Formula & Symmetry & Functional & Result \\
\hline
Sr$_2$HfZrO$_6$ & I4/m & DFT (PBEsol) & cell volume V 271.8 Å³; number of formula units Z 2 \\
AgHV$_2$O$_6$ & R3 & DFT (PBEsol) & cell volume V (hexagonal axes, Z = 3) 313.1 Å³ \\
10H-zinc(II) sulfide & P6$_3$mc & DFT (PBEsol) & volume of the conventional unit cell 384.0 Å³; number of atoms in the cell 20 \\
Co$_2$VO$_5$ & C2/m & r²SCAN+U & cell volume 415.7 Å³; number of formula units Z 4; volume per atom 12.99 Å³ \\
half-Heusler UPtSn & - & r2SCAN meta-GGA & unit cell volume 296.1 Å³; number of atoms in the cell 12 \\
Bi$_2$SiN$_2$O$_2$ & P-3m1 & DFT-LDA & volume of the unit cell (Z = 1) 113.5 Å³ \\
ZrIBr & Cm & r2SCAN meta-GGA & conventional cell volume (Z = 4) 354.7 Å³; volume per atom 29.56 Å³ \\
BaBiSb & P2$_1$/m & r2SCAN meta-GGA & unit cell volume 224.5 Å³; number of atoms in the cell 6 \\